First-principles data

r2SCAN+rVV10 gives orthorhombic OSn (Pmn21) a barrier height for layer gliding of 5.57 meV/Å² and a barrier height for layer gliding (at the higher-barrier gap where there are two) of 5.57 meV/Å². r2SCAN gives trigonal O2SeSr2TeZn2 (P3m1) a root-mean-square displacement of Sr along one axis at 0 K of 0.043 Å, a root-mean-square displacement of Zn along one axis at 0 K of 0.047 Å, a root-mean-square displacement of O along one axis at 0 K of 0.060 Å, a root-mean-square displacement of Te along one axis at 0 K of 0.039 Å and a root-mean-square displacement of Se along one axis at 0 K of 0.043 Å. r2SCAN + spin-orbit coupling predicts that electrons in the conduction band of tetragonal S2Si (I-42d) has a maximum S²σ/τ at 300 K of 11 ×10¹⁰ W/(m K² s), a maximum S²σ/τ at 600 K of 34 ×10¹⁰ W/(m K² s) and a maximum S²σ/τ at 900 K of 61 ×10¹⁰ W/(m K² s). r2SCAN + spin-orbit coupling gives holes in the valence band of monoclinic AsCd2Sb3Sn2 (C2) (remark: The undoped crystal's own electrons and holes change the coefficient by 10 μV/K or more up to 10¹⁹ per cm³ at 300 K, up to 10¹⁹ at 600 K and up to 10²⁰ at 900 K, and the second set's often at heavier doping and lower temperature too. Those values, of which some even have their sign reversed, hang on the gap, and on giving electrons and holes the same relaxation time. r2SCAN usually makes a gap too narrow. HSE06 gives these bands a gap of 0.04 eV) a Seebeck coefficient at 600 K and a carrier concentration of 1e+18 cm⁻³ of -54 μV K⁻¹, a Seebeck coefficient at 600 K and a carrier concentration of 1e+19 cm⁻³ of 117 μV K⁻¹, a Seebeck coefficient at 600 K and a carrier concentration of 1e+20 cm⁻³ of 141 μV K⁻¹ and a Seebeck coefficient at 600 K and a carrier concentration of 1e+21 cm⁻³ of 59 μV K⁻¹. r2SCAN+rVV10 predicts that monoclinic AgO8Re2Tl (C2/m) has a b-axis hole effective mass of 6.7 m_0 and a hole eff. mass (23° from [101]) of 34 m_0. r2SCAN predicts that orthorhombic AsW (Pnma) (at the lattice parameters of WP) has a nearest-neighbor distance averaged over all atoms of 2.473 Å and a mean distance d_avg of the 8 nearest atoms from the As site of 2.573 Å. HSE06 gives trigonal Ba2I2Te (P-3m1) a calculated 1L band gap of 3.48 eV. r2SCAN gives tetragonal La4N5Ta (I4) a volume per atom of 17 A^3/atom. r2SCAN shifted to the HSE06 gap gives orthorhombic CaOSZn (Pnma) a na(589 nm) of 2.07, a nb(589 nm) of 2.19 and an index of refraction along c at a wavelength of 589 nm of 2.09. r2SCAN+D3(BJ)-ATM gives MgCdInBi (Pmmm) a D(E) averaged from about 0.4 eV below to about 0.4 eV above EF of 0.363 states/eV per atom. HSE06 gives Mg on In's site next to Mg on In's site in zinc-blende InP (F-43m) an E_bind (positive = bound) for Mg(In)′ + Mg(In)′ ⇌ (Mg(In)-Mg(In))′′ of -0.30 eV. r2SCAN gives monoclinic ErNaO8S2 (P21/m) a K/G of 1.74, a longitudinal elastic wave velocity (vl) of 4.25 km s⁻¹, a transverse sound velocity of 2.42 km s⁻¹, a Debye sound velocity vD of 2.69 km s⁻¹, a θD of 346 K and an amorphous limit of the lattice thermal conductivity of 0.94 W/m-K.